Calculated properties

Crystal & Case & Functional & E$_f$(H_i⁺, E$_F$ = E$_{VBM}$) [eV] & Defect formation energy at mid-gap under the most favorable growth conditions [eV] \\
\hline
hexagonal HgO & point defect H$_{i}$ & the study of a defect (r2SCAN+rVV10, against HSE06's band edges) & -1.33 & 0.32 \\